First-principles data

Within r²SCAN, Li7Se6U [R3, rhombohedral] is found to have an electron eff. mass (ab plane) of 8.7 m0.

Within r2SCAN+U, LaBi3Ni4O12 [P1] is found to have an effective mass of electrons at an angle of 13° to [011] of 3.9 m0, an effective mass of electrons at an angle of 7° to [01$\bar{1}$] of 5.5 m0 and a conduction-band effective mass 7° off the bc-plane normal of 14 m0.

TlDy$_{2}$CuS$_{4}$ [Cmcm] was studied in r²SCAN, where its electron effective mass along the a axis equals 0.29 m0, its m$_{e}$*[010] equals 0.90 m0 and its electron effective mass along c equals 6.5 m0.

Within r2SCAN+U, BaMn(PO$_{4}$)F$_{2}$ [P2$_{1}$/c] is found to have an electron m* at 19° relative to the c axis of 9.9 m0.

NaBeSb [P6$_{3}$/mmc] was studied in r²SCAN, where its electron eff. mass (ab plane) equals 0.57 m0 and its electron effective mass along c equals 0.42 m0.

Within r²SCAN, Ba$_{3}$BeON$_{2}$ [P4/mmm] is found to have an electron eff. mass (ab plane) of 0.40 m0 and an electron effective mass along c of 2.1 m0.

CaZnSbF [P4/nmm] was studied in r²SCAN, where its electron eff. mass (ab plane) equals 0.13 m0 and its electron effective mass along c equals 4.6 m0.

Within r2SCAN+U, NaZnCrCl$_{6}$ [P$\bar{3}$1c] is found to have an electron eff. mass (ab plane) of 25 m0 and an electron effective mass along c of 20 m0.

K$_{2}$PdTe$_{3}$O$_{12}$ [R$\bar{3}$m] was studied in r²SCAN, where its electron eff. mass (ab plane) equals 1.1 m0 and its electron effective mass along c equals 2.3 m0.

Within r2SCAN+rVV10, C$_{13}$H$_{11}$AgClN$_{3}$ [P$\bar{1}$] is found to have an effective mass of electrons at an angle of 15° to [10$\bar{1}$] of 3.4 m0, an effective mass of electrons at an angle of 5° to [101] of 13 m0 and an effective electron mass along a direction 7° from [010] of 25 m0.

ZrGe$_{2}$O$_{6}$ [C2/c] was studied in r²SCAN, where its electron effective mass at 29° from the normal to the ab plane equals 0.52 m0, its electron mass 29° off the a-axis equals 0.68 m0 and its m$_{e}$*[010] equals 4.7 m0.

MgHgSn$_{2}$P$_{4}$ [I$\bar{4}$] was studied in r2SCAN+rVV10, where its electron eff. mass (ab plane) equals 0.098 m0 and its electron effective mass along c equals 0.12 m0.

Ba$_{3}$SrTc$_{2}$N$_{6}$ [P$\bar{3}$m1] was studied in r²SCAN, where its electron eff. mass (ab plane) equals 2.3 m0 and its electron effective mass along c equals 2.8 m0.

AgCrZrS$_{4}$ [Cm] was studied in r²SCAN, where its m$_{e}$*[010] equals 0.31 m0, its conduction-band effective mass 13° off the bc-plane normal equals 3.0 m0 and its electron m* at 13° relative to the c axis equals 7.4 m0.

C11H10Cl2N2O4 [P-1] was studied in r2SCAN+rVV10, where its effective mass of electrons at an angle of 21° to [111] equals 2.1 m0, its effective mass of electrons at an angle of 20° to [1$\bar{1}$$\bar{1}$] equals 20 m0 and its effective mass of electrons at an angle of 15° to [01$\bar{1}$] equals 38 m0.

GaC$_{4}$N$_{2}$H$_{4}$Cl$_{3}$ [C2/c] was studied in r2SCAN+rVV10, where its m$_{e}$*[010] equals 2.7 m0 and its electron mass 5° off the a-axis equals 4.0 m0.

C18H15AgN4O4 [P-1, no. 2] was studied in r2SCAN+rVV10, where its effective electron mass along a direction 4° from [010] equals 5.0 m0 and its effective mass of electrons at an angle of 17° to [10$\bar{1}$] equals 16 m0.

PbHoCuSe$_{3}$ [Pnma] was studied in r²SCAN, where its m$_{e}$*[010] equals 0.46 m0, its electron effective mass along c equals 0.47 m0 and its electron effective mass along the a axis equals 1.4 m0.

MgNiW2O8 [P1] was studied in r2SCAN+U, where its electron m* at 20° relative to the c axis equals 4.0 m0, its effective mass of electrons at an angle of 15° to [11$\bar{1}$] equals 9.0 m0 and its conduction-band effective mass 23° off the bc-plane normal equals 18 m0.

Within r²SCAN, Ag3Cu3P2S8 [P1] is found to have an electron m* at 14° relative to the c axis of 0.25 m0, a conduction-band effective mass 36° off the bc-plane normal of 0.27 m0 and an effective electron mass along a direction 34° from [010] of 0.29 m0.

BaCa$_{2}$F$_{6}$ [C2/m] was studied in r²SCAN, where its electron mass 2° off the a-axis equals 0.60 m0, its m$_{e}$*[010] equals 0.62 m0 and its electron effective mass at 2° from the normal to the ab plane equals 0.64 m0.

HoSI [Pmmn] was studied in r2SCAN+rVV10, where its electron effective mass along the a axis equals 0.50 m0, its m$_{e}$*[010] equals 1.2 m0 and its electron effective mass along c equals 1.9 m0.

Within r²SCAN, ZrZnPN [R$\bar{3}$m] is found to have an electron eff. mass (ab plane) of 0.57 m0 and an electron effective mass along c of 3.3 m0.

Li$_{2}$MgPd$_{3}$O$_{8}$ [R$\bar{3}$m] was studied in r²SCAN, where its electron eff. mass (ab plane) equals 1.7 m0 and its electron effective mass along c equals 1.3 m0.